DFT results

yttrium gold germanide (Y3Au4Ge2) in C2/m
functional: r²SCAN
convex hull distance ΔE_hull: 39 meV/atom
atomisation energy per atom: 4.64 eV atom⁻¹
DOS at the Fermi level: 0.27 per eV per atom
band value of the electronic specific heat coefficient: 5.67 mJ/(mol K²)
crystallographic density Dx: 10.43 g/cm³
formation enthalpy with spin-orbit coupling: -0.905 eV atom⁻¹

Mg-Zn-Al compound Mg14ZnAl in P4/mmm
functional: r²SCAN
convex hull distance ΔE_hull: 33 meV/atom
atomisation energy per atom: 1.80 eV atom⁻¹
DOS at the Fermi level: 0.36 per eV per atom
band value of the electronic specific heat coefficient: 13.4 mJ/(mol K²)
crystallographic density Dx: 2.09 g/cm³

Rh-Ir-Al compound RhIr5Al6 in Cmmm
functional: r²SCAN
convex hull distance ΔE_hull: 0.0 meV/atom
atomisation energy per atom: 6.28 eV atom⁻¹
DOS at the Fermi level: 0.23 per eV per atom
band value of the electronic specific heat coefficient: 6.4 mJ/(mol K²)
crystallographic density Dx: 12.68 g/cm³
formation enthalpy with spin-orbit coupling: -1.037 eV atom⁻¹

GaVI4 in P2/m
functional: r²SCAN+U+rVV10
convex hull distance ΔE_hull: 68 meV/atom
DOS at the Fermi level: 0.24 per eV per atom
band value of the electronic specific heat coefficient: 3.42 mJ/(mol K²)
crystallographic density Dx: 5.21 g/cm³
formation enthalpy with spin-orbit coupling: -0.554 eV atom⁻¹

Hf-Bi compound HfBi2 in Fmmm
functional: r²SCAN+rVV10
convex hull distance ΔE_hull: 53 meV/atom
atomisation energy per atom: 4.09 eV atom⁻¹
DOS at the Fermi level: 0.50 per eV per atom
band value of the electronic specific heat coefficient: 3.54 mJ/(mol K²)
crystallographic density Dx: 11.73 g/cm³
formation enthalpy with spin-orbit coupling: -0.149 eV atom⁻¹

bismuth nickel oxide (BiNi2O4) in Fd-3m
functional: r²SCAN+U
convex hull distance ΔE_hull: 56 meV/atom
DOS at the Fermi level: 0.22 per eV per atom
band value of the electronic specific heat coefficient: 3.71 mJ/(mol K²)
crystallographic density Dx: 7.67 g/cm³
formation enthalpy with spin-orbit coupling: -1.105 eV atom⁻¹

Nb5B2P in I4/mcm
functional: r²SCAN
convex hull distance ΔE_hull: 0.0 meV/atom
atomisation energy per atom: 6.84 eV atom⁻¹
DOS at the Fermi level: 0.21 per eV per atom
band value of the electronic specific heat coefficient: 4.00 mJ/(mol K²)
crystallographic density Dx: 7.74 g/cm³

lanthanum iridium zinc antimonide (La2Ir3ZnSb4) in P-4m2
functional: r²SCAN
convex hull distance ΔE_hull: 89 meV/atom
atomisation energy per atom: 4.81 eV atom⁻¹
DOS at the Fermi level: 0.45 per eV per atom
band value of the electronic specific heat coefficient: 10.5 mJ/(mol K²)
crystallographic density Dx: 10.49 g/cm³
formation enthalpy with spin-orbit coupling: -0.708 eV atom⁻¹